Calculated properties

1. Mn7AsP3 (space group P-6m2): PET-OMat-S (machine-learned potential) conventional cell volume 137.3 Å³, number of formula units Z 1
2. Pd5Te (space group C2/m): PET-OMat-S (machine-learned potential) unit cell volume (Z = 4) 398.3 Å³, volume per atom 16.60 Å³
3. ordered Mg0.5Zn0.5Se0.75S0.25 (space group Pc): DFT-HSE06 volume of the unit cell (16 atoms) 381.9 Å³
4. CsCl-type LaZn (space group Pm-3m): PET-OMAD-S (machine-learned potential) unit cell volume 49.72 Å³, number of formula units Z 1
5. ZrTe2 (space group R-3m): DFT (LDA) cell volume V (hexagonal axes) 268.3 Å³, number of atoms in the cell 9
6. GeSi2O6 (space group C2): rigid-ion Morse (force field) cell volume (18 atoms) 247.3 Å³
7. Zr2Cu3Al10 (space group P4/mmm): DFT-r2SCAN cell volume V 237.4 Å³, number of formula units Z 1
8. Mn2FeCl6 (space group P2_12_12): r2SCAN+U conventional cell volume 400.0 Å³, number of formula units Z 2
9. MoO3 (space group P6/mmm): PET-MAD-S 1.6 (machine-learned potential) unit cell volume 178.7 Å³, number of atoms in the cell 12, volume per atom 14.89 Å³
10. ZrPdAu (space group P4/mmm): r2SCAN+rVV10 unit cell volume (Z = 2) 106.3 Å³
11. Cd3BiClI2 (space group Pm): r2SCAN+D4+SOC conventional cell volume 262.3 Å³, number of atoms in the cell 7, volume per atom 37.47 Å³
12. Ir2FeGa (space group Fm-3m): DFT-r2SCAN cell volume 218.9 Å³, number of formula units Z 4, volume per atom 13.68 Å³
13. NbIrGa5 (space group P4/mmm): DFT-r2SCAN cell volume 114.4 Å³, number of formula units Z 1
14. BC8N (space group Imm2): r2SCANh unit cell volume (20 atoms) 114.0 Å³
15. In2Al4N5P (space group P3m1): DFT-r2SCAN unit cell volume 161.6 Å³, number of atoms in the cell 12, volume per atom 13.47 Å³
16. TiSiC2 (space group P6_3mc): WC volume of the unit cell (8 atoms) 94.14 Å³, volume per atom 11.77 Å³
17. CsGeIBr2 (space group P4mm): r2SCAN+rVV10 volume of the conventional unit cell (5 atoms) 179.2 Å³
18. Ti2AsTe2 (space group R-3m): DFT-r2SCAN cell volume (hexagonal axes) 358.9 Å³, number of atoms in the cell 15, volume per atom 23.93 Å³
19. cinnabar (HgS) (space group P3_221): rVV10 unit cell volume 150.4 Å³, number of atoms in the cell 6, volume per atom 25.06 Å³
20. Na2ScGaBr6 (space group R3): r2SCAN+rVV10 volume of the unit cell (hexagonal axes, Z = 3) 886.5 Å³
21. fluorite-type LuH2: r2SCAN+D3(BJ)-ATM unit cell volume (Z = 4) 123.2 Å³, volume per atom 10.27 Å³
22. ordered Cs0.5Rb0.5YSe2 (space group P-6m2): SevenNet-0 (machine-learned potential) volume of the unit cell 259.1 Å³, number of atoms in the cell 8, volume per atom 32.39 Å³
23. alpha-N (space group Pa-3): r2SCAN+D3(BJ) conventional cell volume (8 atoms) 171.4 Å³
24. LuAu2 (space group I4/mmm): DFT-PBE cell volume V 122.2 Å³, number of atoms in the cell 6